[r2SCAN+rVV10] titanium oxyfluoride (TiOF2) (C2221, orthorhombic): C_V,m at 50 K = 10.0 J/(mol K), C_V,m at 100 K = 31.2 J/(mol K), C_V,m at 200 K = 62.4 J/(mol K), C_V,m at 298 K = 77.6 J/(mol K), C_V,m at 600 K = 92.8 J/(mol K), C_V,m at 1000 K = 97.2 J/(mol K)